Computed values

- Ca5Zn2Bi5 [C2/m]: r2SCAN+rVV10 field gradient Vzz (Zn) 1.77 ×10²¹ V/m², field gradient's asymmetry (Zn) 0.81, quadrupole coupling size (Zn) 5.21 MHz, highest NQR line (Zn) 1.42 MHz
- RbAuI2Cl2 [P2_1/c]: r2SCAN+rVV10 volume 38.5 Å³ per atom
- TaIrSi [F-43m]: WC hole mass (harmonic mean over directions) 0.690 m_e
- BaPdZn11 [C2/m]: DFT-r2SCAN colour CIELAB (L*) 87, colour CIELAB (a*) -1, colour CIELAB (b*) 1, colour CIELAB (C*) 1